Calculated properties

r2SCAN meta-GGA predicts that Bi at infinite dilution in BiHf15N8 (Imm2, no. 44) has a dopant heat of solution ΔH_sol of 4.27 eV, a dopant solution energy at the solubility limit of 4.66 eV, a ΔV per solute atom of 6.4 Å^3 and a binding energy of the impurity-vacancy pair of 1.85 eV.